DFT results

Bi3O3S (R-3) by DFT-r2SCAN -> total spin moment 0.00 μB/formula unit
lanthanum magnesium oxide La<sub>2</sub>MgO<sub>4</sub> (Cmce) by DFT-r2SCAN -> total spin moment 0.00 μB/formula unit
magnesium mercury selenide Mg<sub>3</sub>Hg<sub>2</sub>Se<sub>5</sub> (I-4m2) by r²SCAN+rVV10 -> total spin moment 0.00 μB/formula unit
Fe-Co compound Fe<sub>2</sub>Co<sub>3</sub> (I4/mmm) by DFT-PBE -> total spin moment 10.52 μB/formula unit
copper gallium aluminum telluride Cu<sub>2</sub>GaAlTe<sub>4</sub> (I-4) by DFT-r2SCAN -> total spin moment 0.00 μB/formula unit
SrHf2O4F2 (C2/c) by r²SCAN+rVV10 -> total spin moment 0.00 μB/formula unit
Fe-Co-Ga compound Fe<sub>2</sub>Co<sub>3</sub>Ga (P-3m1) by DFT-r2SCAN -> total spin moment 10.03 μB/formula unit
zircon-type VLuO<sub>4</sub> by DFT-r2SCAN -> total spin moment 0.00 μB/formula unit
Ga<sub>4</sub>GeSb<sub>2</sub>Te (I-42m) by DFT-HSE06 -> total spin moment 0.00 μB/formula unit
Ta-W-Al compound Ta<sub>6</sub>W<sub>4</sub>Al<sub>5</sub> (Cmmm) by DFT-PBE -> total spin moment 0.00 μB/formula unit
Li5CuO3 (Immm) by DFT-r2SCAN -> total spin moment 0.00 μB/formula unit
manganese germanide Mn<sub>3</sub>Ge<sub>2</sub> (R-3m) by DFT-r2SCAN (remark: other calculations of this phase find no net moment) -> total spin moment 7.94 μB/formula unit
scandium gallium nitride ScGa<sub>3</sub>N<sub>4</sub> (Pmn2<sub>1</sub>) by DFT-r2SCAN -> total spin moment 0.00 μB/formula unit
Mn-Ni-Rh-Ga compound MnNiRhGa (F-43m) by DFT-r2SCAN -> total spin moment 4.97 μB/formula unit
YbSc2ZrS6 (C2/m) by r²SCAN+rVV10 (remark: the magnetic order is undecided) -> total spin moment 0.05 μB/formula unit
monoclinic VAg<sub>3</sub>O<sub>4</sub> by r²SCAN+rVV10 -> total spin moment 0.00 μB/formula unit
lithium indium aluminum antimonide Li<sub>12</sub>InAl<sub>3</sub>Sb<sub>8</sub> (P-4) by r²SCAN+rVV10 -> total spin moment 0.00 μB/formula unit
Cs2VPbBr6 (Fm-3m) by DFT-PBEsol (remark: other calculations of this phase find no net moment) -> total spin moment 3.0 μB/formula unit
Ir-Co-Ni compound IrCo<sub>4</sub>Ni<sub>3</sub> (C2/m) by SOGGA (remark: another spin order may be lower) -> total spin moment 8.97 μB/formula unit
Ca-Ir-Sn compound CaIrSn (P-62m) by DFT-r2SCAN -> total spin moment 0.00 μB/formula unit
Fe-Ni-Ga compound Fe<sub>2</sub>NiGa (F-43m) by DFT-PBE -> total spin moment 4.89 μB/formula unit
Er-Pt compound ErPt<sub>5</sub> (P6/mmm) by DFT-r2SCAN (remark: 4f moments left out) -> total spin moment 0.00 μB/formula unit
CsBaNiCl6 (I-4m2) by r²SCAN+U+rVV10 -> total spin moment 1.00 μB/formula unit
sodium tantalum oxide NaTaO<sub>3</sub> (R3c) by DFT-PBEsol -> total spin moment 0.00 μB/formula unit
AlGaAsP (Pmm2) by r²SCAN+rVV10 -> total spin moment 0.00 μB/formula unit
β-YF<sub>3</sub> by DFT-r2SCAN -> total spin moment 0.00 μB/formula unit
B2O3 (R-3c) by r²SCAN+rVV10 -> total spin moment 0.00 μB/formula unit
europium nickel ruthenium boride EuNi<sub>2</sub>Ru<sub>2</sub>B<sub>4</sub> (P4<sub>2</sub>mc) by DFT-PBE -> total spin moment 0.00 μB/formula unit
LiPtAs (P4/nmm) by DFT-r2SCAN -> total spin moment 0.00 μB/formula unit
Mo<sub>8</sub>Sc<sub>7</sub>FeBa<sub>16</sub>O<sub>48</sub> (I4/mmm) by r²SCANh (remark: the magnetic order is undecided) -> total spin moment 11.00 μB/formula unit
lithium magnesium osmium oxide Li<sub>4</sub>Mg<sub>2</sub>Os<sub>2</sub>O<sub>9</sub> (C2/m) by DFT-r2SCAN -> total spin moment 0.00 μB/formula unit
AlGaZnAs<sub>2</sub>S (Pmn2<sub>1</sub>) by DFT-HSE06 -> total spin moment 0.00 μB/formula unit